1. cubic NiNb3 (Pm-3n): SevenNet-0 (machine-learned potential) cell volume (8 atoms) 133.1 Å³
2. rhombohedral InCuSi2O6 (R32): DFT (r2SCAN) conventional cell volume (hexagonal axes, Z = 3) 262.9 Å³, volume per atom 8.762 Å³
3. LaGaOS2 (Pca21): hybrid DFT (HSE06) volume of the conventional unit cell (20 atoms) 404.4 Å³
4. rhombohedral W3Hf2 (R-3m): DFT-LDA unit-cell volume (hexagonal axes, Z = 3) 253.4 Å³